First-principles data

Within DFT (r2SCAN), the 119Sn Mössbauer parameters of Ag₃Sn in Cmcm is found to have a mean IS (vs. CaSnO₃ or SnO₂) of 2.12 mm/s.

Within DFT (r2SCAN), the 119Sn Mössbauer parameters of Ca₂Au₂Sn₃ in C2/m is found to have a mean IS (vs. CaSnO₃ or SnO₂) of 2.26 mm/s.

Within DFT (r2SCAN), the 119Sn Mössbauer parameters of Ca₂AuSn₂ in C2/m is found to have a mean IS (vs. CaSnO₃ or SnO₂) of 1.92 mm/s.

Within r2SCAN+rVV10, the 119Sn Mössbauer spectrum of CaSn4Te5 in I4/mmm is found to have a mean IS (vs. CaSnO₃ or SnO₂) of 3.54 mm/s.

Within DFT (r2SCAN), the 119Sn Mössbauer parameters of Co₃InSn₅ in C2/m is found to have a mean IS (vs. CaSnO₃ or SnO₂) of 2.24 mm/s.